[r2SCAN+U] Li2CrO4 (R-3): volumetric mass density = 2.47 g/cc, energy relative to competing phases = -95 meV/atom; vs observed: density 2.426 g/cm³ (phenacite structure)
[r2SCAN meta-GGA] Ca3Au4Al4 (Immm, #71): Fermi-level DOS projected onto Ca 3d orbitals (per eV per Ca atom) = 0.40, Fermi-level DOS projected onto Au 5d orbitals (per eV per Au atom) = 0.061, Fermi-level DOS projected onto Al 3p orbitals (per eV per Al atom) = 0.41
[r2SCAN meta-GGA] Mg6Se5S (C2/m, #12): elastic stiffness C46 = -2.6 GPa
[r2SCAN meta-GGA] K2Ca2Si2O7 (P-31m): net magnetization = 0.0 μB/atom
[r2SCAN+rVV10] HgTaSeS (Pc, #7): volumetric mass density = 8.98 g/cc, energy relative to competing phases = 10 meV/atom, E_coh per atom = 4.52 eV/atom, D(EF) = 0.26 per eV per atom
[r2SCAN+rVV10 with HSE06 band edges] β-HgS (F-43m, #216), hydrogen interstitial (H_i): (1+/0) CTL above the VBM = 0.39 eV, donor ionization energy (1+/0) = 0.00 eV
[r2SCAN+rVV10 shifted to the HSE06 gap] PtP2S6 (C2, #5): long-wavelength refractive index = 2.97, electronic part of the relative permittivity (εel) = 8.81, n(589 nm) = 3.78, birefringence Δn at long wavelengths = 0.465, birefringence Δn at 589 nm = 0.879, lowest photon energy with direct absorption coefficient α_dir ≥ 1 μm⁻¹ = 2.16 eV
[r2SCAN meta-GGA] Ca5Ag12Zn2 (C2/m, #12): D(EF) = 0.38 per eV per atom
[r2SCAN+rVV10] ZrHfS3Te (P3m1, #156), biaxially strained by +1% in the (0001) plane, cell otherwise fixed: theoretical VBM–CBM gap = 0.0 eV
[r2SCAN meta-GGA] GdOs2CP (Cmcm, #63): electron occupation of the 5d subshell per gadolinium atom = 2.2, electron occupation of the 4f subshell per gadolinium atom = 7.1, band center ε_4f − EF of occupied Gd states = -5.21 eV, electron occupation of the 5d subshell per osmium atom = 6.7, band center ε_5d − EF of occupied Os states = -3.60 eV, electron occupation of the 2p subshell per carbon atom = 3.1
[HSE06 hybrid DFT] MnSO3·3H2O (P21/c), (010) surface, ending in O (out of O2H) over H, H, OH (out of O2H) and S, from the bulk band edges: surface ionisation energy = 6.8 eV
[r2SCAN meta-GGA] Sr2Pt4GaSn3 (P-4m2), 119Sn Mössbauer spectrum: site-averaged isomer shift δIS (CaSnO3 or SnO2 reference) = 1.67 mm/s